compound & symmetry & case & functional & remark & result \\
\hline
orthorhombic BaAg$_{3}$F$_{6}$ & #65 & - & r2SCAN & - & computed smallest direct gap 0.40 eV \\
Mg2AgF5 & Cmcm & +1% biaxial strain in the (001) plane & r2SCAN & - & energy relative to the unstrained structure 1.032 meV atom⁻¹; avg. in-plane stress (+ = tension) 1.327 GPa \\
Cs2ReF6 & P-3m1 & - & r2SCAN & - & distance to the convex hull 0.0 meV atom⁻¹; cohesive energy (E$_{coh}$) 4.37 eV per atom; mass density 5.52 g cm⁻³; formation energy per atom including spin-orbit coupling -2.791 eV per atom \\
rhombohedral Sc$_{2}$Cu$_{2}$Zn$_{15}$ & #166 & - & r2SCAN & - & average QTAIM charge of Sc 1.54 e; average QTAIM charge of Cu -0.25 e; average QTAIM charge of Zn -0.17 e \\
orthorhombic In$_{3}$SbTe$_{2}$ (IST) & #71 & at 1 GPa & r2SCAN & without LO-TO splitting & top zone-centre optical mode 131 cm^-1 \\
trigonal NaTlF$_{4}$ & #152 & - & r2SCAN & - & electric field gradient V$_{zz}$ at Na 0.30 ×10²¹ V/m²; η$_{Q}$(Na) 0.63; modulus of the sodium nuclear quadrupole coupling e²Qq/h 0.766 MHz; highest Na NQR frequency 0.407 MHz \\
yuanjiangite (AuSn) & - & -1.2% biaxial strain in the (0001) plane & PBEsol & - & lowest q = 0 optical phonon frequency ν$_{opt}$ (minus sign if imaginary) 58.42 cm^-1 \\
R-3m Sb(0001) on P63mc GaN(11-20) & - & - & r²SCAN+rVV10 & - & d$_{min}$ (film–substrate) 2.16 Å; interface dipole -0.56 eV \\